| Formula | Symmetry | Case | Functional | Computed band gap [eV] |
|---|---|---|---|---|
| (100) ordered Ga0.5Al0.5N surface | Pca2_1 | 10.9 Å film | HSE06@PBE | 3.42 |
| sodium monouranate (Na2UO4) | P2/m | - | DFT-HSE06 | 3.22 |
| (110) Hf5Pd3 surface | P4/mmm | 4.6 Å film | DFT-PBEsol | 0.00 |
| Fe2(C2O4)(HPO4)2·4H2O | P2_1/c | - | r2SCAN+U+rVV10 | 2.98 |